Computed values

Calculations on the Ti-Pd compound TiPd7 (I4/mmm) with MACE-MPA-0 (machine-learned potential) yield a conventional cell volume (16 atoms) of 244.8 Å³. With revPBE+D3, we obtain for rock-salt KF a cell volume V of 158.3 Å³, a number of atoms in the cell of 8 and a volume per atom of 19.79 Å³.